DFT results

tetragonal Cl6 F1 Mn1 Na4 (space group I-4m2, tetragonal)
functional: r2SCAN+U+rVV10
average net Bader charge per Na atom: 0.89 e
average net Bader charge per Mn atom: 1.64 e
average net Bader charge per Cl atom: -0.72 e
average net Bader charge per F atom: -0.90 e

β-magnesium molybdate
functional: r2SCAN meta-GGA
energy above the convex hull: 0.0 meV atom⁻¹
cohesive energy: 5.61 eV/atom
crystallographic density Dx: 3.81 g/cc

triclinic As1 Ba1 Bi1 O5 (space group P-1, triclinic)
functional: GW (G0W0 from r2SCAN)
theoretical smallest valence-to-conduction band separation at the same k-point: 5.65 eV
Z_VBM: 0.79
Z factor at the conduction band edge: 0.83
theoretical fundamental gap including spin–orbit effects: 5.32 eV
theoretical direct band gap with SOC: 5.32 eV

Ca1 In2 Pd1, (001) slab, ~8 Å thick, outermost In replaced by Sn
functional: r2SCAN-L
WF: 4.23 eV

orthorhombic Au1 Ca1 (space group Pnma, orthorhombic)
functional: r2SCAN meta-GGA
closest Au–Au contact distance: 2.90 Å
first-neighbor distance r(Ca–Au): 3.08 Å

orthorhombic Ni4 Sc11 Zn9 (space group Cmmm, orthorhombic)
functional: r2SCAN meta-GGA
bulk resistivity times mean free path along the axis where the product is largest: 43.6 ×10⁻¹⁶ Ω m²

tetragonal Ge4 La2 Rh1 Ru3 (space group P-4m2, tetragonal), V_{Ge}^0 center (next to 1 Ge, 2 Rh and 2 Ru), 30-atom supercell, referenced to the pure elements
functional: r2SCAN meta-GGA
defect formation energy: 3.78 eV

Y4Sn2Ge (space group C2/m)
functional: r2SCAN meta-GGA
Sn local moment: -0.03 Bohr magnetons
Ge local moment: -0.06 Bohr magnetons

BeMg2Zn2Te5 (space group R3m)
functional: PET-OMat-S (machine-learned potential)
lowest optical phonon frequency at Γ (imaginary shown as negative): 27.95 cm⁻¹

tetragonal hafnium diarsenide (space group P4/nmm, tetragonal), (001) face
functional: RPBE
ΔE_H (RPBE): -0.34 eV
E_ads of CO (RPBE): -0.50 eV
difference in adsorption energy (H minus CO) calculated with the RPBE functional: 0.16 eV

monoclinic N6 Ta1 Y5 (space group C2/m, monoclinic)
functional: r2SCAN meta-GGA
average Bader volume per Y atom: 12.9 Å³
average Bader volume per Ta atom: 11.4 Å³
average Bader volume per N atom: 14.6 Å³

tetragonal Bi2 Ga2 Sn1 (space group I4/mmm, tetragonal), (101) face, film 3.7 angstroms in thickness
functional: PBEsol+D3
remark: doubtful
electronic DOS in a window of about ±0.2 eV centered on the Fermi energy: 0.637 states/eV per atom